Computed values

compound & symmetry & theory & conventional cell volume (12 atoms) [Å³] & volume per atom [Å³] \\
\hline
Se2Cl & C2/m & HSE06+D3(BJ) & 294.3 & 24.52 \\
LiLaW2O8 (lithium lanthanum tungsten oxide) & P1, triclinic & r²SCAN & 163.7 & 13.64 \\